Computed values

## MgZrFe4 [No. 216]
PBEsol+DMFT results
electronic specific heat coefficient: 102.00 mJ/(mol K²)

## Y3RuAl3Si2 [P-62m]
PBEsol+DMFT results
electronic specific heat coefficient: 8.388 mJ/(mol K²)